Crystal  Space group  Functional  Result
tetragonal AuPd4Pt  P4/mmm, tetragonal  r2SCAN  formation energy from the elements -0.04 eV per atom
orthorhombic K2MgTe2  Ibam, orthorhombic  r2SCAN+rVV10  calculated E_g 2.96 eV
orthorhombic Ba2NO3Ta  Immm, orthorhombic  r2SCAN shifted to the HSE06 gap  calculated onset–gap separation (E_onset − E_gap) 0.02 eV; direct absorption edge (α = 10 μm⁻¹) 3.57 eV; direct absorption coefficient at 589 nm 1.5 per μm; η_max of an ideal 0.5 μm thick solar cell (direct transitions only) 20.2 %
PdCoO2(0001) [R-3m]/Pt(111) [Fm-3m] interface  -  r2SCAN+rVV10  work of interfacial separation 4.70 J m⁻²; minimum distance across the interface d_min 2.76 angstrom; contact potential difference Φ(PdCoO2) − Φ(Pt) -1.23 eV